First-principles data

HSE predicts that CoPtNi₄ [Cmmm] (remark: doubtful: the cell isn't fully relaxed) has a cell volume of 145.7 Å³, a number of formula units Z of 2 and a volume per atom of 12.14 Å³.